According to r²SCAN, NiGdLiGe (space group F-43m) has a cell volume V of 251.5 Å³ and a number of formula units Z of 4.

At the optB88-vdW level, graphite (carbon) (space group P63/mmc) shows a volume of the unit cell of 35.12 Å³ and a number of atoms in the cell of 4.

According to HISS, SnMgNa2Te4 (space group P2/m) has a volume of the unit cell of 236.9 Å³, a number of formula units Z of 1 and a volume per atom of 29.61 Å³.

According to PET-OMat-S (machine-learned potential), Al3Cu (space group P2/c) has a unit cell volume of 120.0 Å³ and a number of formula units Z of 2.

At the DFT-LDA level, RbLiCl2 (space group Cmcm) shows a cell volume of 388.9 Å³ and a number of atoms in the cell of 16.

According to PET-OMAD-S (machine-learned potential), GeSi11 (space group C2) has a unit cell volume of 485.4 Å³ and a number of atoms in the cell of 24.

At the SevenNet-l3i5 (machine-learned potential) level, GaIrTiMg (space group F-43m) shows a cell volume V of 239.8 Å³ and a number of atoms in the cell of 16.

According to GGA-PBE, cobalt metal (space group Fm-3m) has a cell volume V of 43.64 Å³ and a number of atoms in the cell of 4.

According to r²SCAN, rhombohedral erbium oxide fluoride has a unit cell volume (hexagonal axes, Z = 6) of 226.1 Å³.

At the r²SCAN level, MnCo2AuN (space group P4/mmm) shows a conventional cell volume of 58.40 Å³ and a number of formula units Z of 1.

At the vdW-DF3-opt1 level, TiYGe (space group P4/nmm) shows a unit cell volume of 121.9 Å³ and a number of formula units Z of 2.

According to HSE, Pt6SnPb5 (space group R32) has a conventional cell volume (hexagonal axes, Z = 3) of 781.6 Å³.

At the r²SCAN level, Co2Zr (space group Fd-3m) (remark: doubtful: the cells may be in different spin or electronic states, so their differences needn't come from the stated change) shows a unit cell volume of 319.8 Å³ and a number of atoms in the cell of 24.

According to r²SCAN, ordered Ba0.5Ca0.5O (space group R-3m) has a unit cell volume (hexagonal axes) of 207.6 Å³ and a number of atoms in the cell of 12.

According to r²SCAN, ZnAuLa (space group P63/mmc) has a cell volume (6 atoms) of 139.7 Å³.

At the SevenNet-0 (machine-learned potential) level, HfZrV2C2N2 (space group C2/m) shows a unit cell volume of 347.4 Å³ and a number of formula units Z of 4.

According to DFT-LDA, rutile (titania) has a unit cell volume of 60.50 Å³ and a number of atoms in the cell of 6.

According to r²SCAN, coesite (silicon dioxide) has a volume of the unit cell of 550.1 Å³ and a number of atoms in the cell of 48.

At the GGA-PBEsol level, Zn3NiZr4 (space group P4/mmm) shows a volume of the unit cell of 138.7 Å³ and a number of atoms in the cell of 8.

According to r²SCAN, V3Cr3Al2 (space group Ia-3d) has a volume of the conventional unit cell of 874.2 Å³ and a number of formula units Z of 8.

At the r²SCAN level, NaBC (space group P63/mmc) shows a unit-cell volume (12 atoms) of 113.5 Å³ and a volume per atom of 9.460 Å³.

At the r²SCAN level, NaLi2LaP2 (space group P-3m1) shows a volume of the unit cell of 115.1 Å³, a number of atoms in the cell of 6 and a volume per atom of 19.18 Å³.

At the PET-OMat-S (machine-learned potential) level, VLiF3 (space group P63/mmc) (remark: not the ground state) shows a volume of the unit cell of 171.7 Å³, a number of formula units Z of 2 and a volume per atom of 17.17 Å³.

According to SevenNet-l3i5 (machine-learned potential), ordered GeSe0.5Te0.5 (space group R-3m) has a conventional cell volume (hexagonal axes, 24 atoms) of 599.9 Å³ and a volume per atom of 24.99 Å³.

At the vdW-DF2 level, SnPbNa2Cl6 (space group R3) shows a cell volume (hexagonal axes) of 886.4 Å³ and a number of atoms in the cell of 30.

At the r²SCAN level, ordered PbS0.25Te0.75 (space group P-1) shows a unit cell volume of 261.1 Å³ and a number of atoms in the cell of 8.

According to GGA-PBEsol, Ti2Ge (space group P-62m) has a cell volume V of 142.8 Å³, a number of formula units Z of 3 and a volume per atom of 15.87 Å³.

According to r2SCAN+D3(BJ), NbHf2Te2 (space group I4/mmm) has a cell volume (Z = 2) of 238.5 Å³ and a volume per atom of 23.85 Å³.

At the r²SCAN level, IrSc3B7 (space group Cmcm) shows a unit cell volume of 448.4 Å³ and a number of atoms in the cell of 44.

According to HISS, ZrSn5Ga2O2 (space group Amm2) has a unit cell volume of 409.2 Å³, a number of atoms in the cell of 20 and a volume per atom of 20.46 Å³.

At the GGA-PBEsol level, ZnCd2S2Se (space group I4mm) shows a volume of the unit cell of 234.2 Å³ and a number of atoms in the cell of 12.

According to r²SCAN, Al4Cu9Sr (space group I4/mcm) has a cell volume V of 807.0 Å³ and a number of formula units Z of 4.